wurtz-stannite Li<sub>2</sub>CdSiS<sub>4</sub> | HSE06 hybrid DFT | conventional cell volume (Z = 2) 331.5 Å³
1T-hafnium(IV) sulfide | DFT-LDA | unit-cell volume 62.17 Å³ | number of formula units Z 1
Ni<sub>2</sub>Al<sub>2</sub>Si [P-3m1, trigonal] | r2SCAN meta-GGA | cell volume V (5 atoms) 64.60 Å³
Ca<sub>2</sub>ScPuO<sub>6</sub> [P2<sub>1</sub>/c, monoclinic] | r2SCAN meta-GGA | conventional cell volume (Z = 2) 263.2 Å³ | volume per atom 13.16 Å³
Ca<sub>2</sub>MgNBi [P4/mmm, tetragonal] | r2SCAN meta-GGA | volume of the unit cell 106.4 Å³ | number of atoms in the cell 5
Sc<sub>2</sub>Br<sub>4</sub>ICl [Cm, monoclinic] | r2SCAN+D3(BJ) | cell volume V 500.3 Å³ | number of formula units Z 2
AgIn<sub>2</sub>SbTe<sub>2</sub> [I-4m2, tetragonal] | HSE06 hybrid DFT | unit cell volume (Z = 2) 414.0 Å³ | volume per atom 34.50 Å³
Sr<sub>2</sub>HfSnO<sub>6</sub> [I4/m, tetragonal] | MACE-MPA-0+D3(BJ) (machine-learned potential) | unit cell volume (20 atoms) 270.3 Å³
NiFe<sub>3</sub> [R-3m, rhombohedral] | MEAM (force field) | unit-cell volume (hexagonal axes) 139.6 Å³ | number of formula units Z 3
Ba<sub>2</sub>AsTaO<sub>6</sub> [P4/mmm, tetragonal] | DFT (PBEsol) | cell volume V 139.0 Å³ | number of formula units Z 1
monoclinic lithium metatitanate | r2SCAN meta-GGA | unit-cell volume 421.9 Å³ | number of atoms in the cell 48 | volume per atom 8.790 Å³
SnSi<sub>2</sub>Ge [Imm2, orthorhombic] | PET-OMat-S (machine-learned potential) | volume of the unit cell 394.5 Å³ | number of formula units Z 4 | volume per atom 24.66 Å³
IrGa<sub>2</sub> [Fm-3m, cubic] | r2SCAN meta-GGA | conventional cell volume (12 atoms) 203.1 Å³ | volume per atom 16.92 Å³
Zn<sub>7</sub>S<sub>6</sub>Se [Imm2, orthorhombic] | Stillinger-Weber (force field) | conventional cell volume 568.3 Å³ | number of formula units Z 2
BaCu<sub>2</sub>SiS<sub>4</sub> [I-42m, tetragonal] | MACE-MPA-0 (machine-learned potential) | conventional cell volume (Z = 2) 342.3 Å³
HfZrCB [P4/mmm] | r2SCAN meta-GGA | conventional cell volume 54.00 Å³ | number of formula units Z 1 | volume per atom 13.50 Å³
SrRhAuGa<sub>2</sub> [P4/nmm, tetragonal] | PET-MAD-S 1.6 (machine-learned potential) | unit cell volume (Z = 2) 201.8 Å³ | volume per atom 20.18 Å³
KPbOF [P4/nmm, tetragonal] | r2SCAN+rVV10 | unit cell volume 178.3 Å³ | number of formula units Z 2 | volume per atom 22.29 Å³
MgSiO3 [C2/m] | DFT (PBEsol) | cell volume 200.8 Å³ | number of atoms in the cell 20
LaLu<sub>2</sub>Zn<sub>9</sub> [R-3m, rhombohedral] | r2SCAN meta-GGA | volume of the conventional unit cell (hexagonal axes, 36 atoms) 641.5 Å³
Sc<sub>2</sub>InN<sub>3</sub> [P-3m1, trigonal] | DFT (PBEsol) | conventional cell volume 69.93 Å³ | number of atoms in the cell 6
NiGeS [P213] | r2SCAN+rVV10 | conventional cell volume (Z = 4) 175.8 Å³ | volume per atom 14.65 Å³
LaPtSbO6 [P312] | DFT (PBEsol) | cell volume V (Z = 1) 124.4 Å³
Y<sub>2</sub>Ni<sub>8</sub>SiGe [Immm, orthorhombic] | r2SCAN meta-GGA | unit cell volume 324.7 Å³ | number of formula units Z 2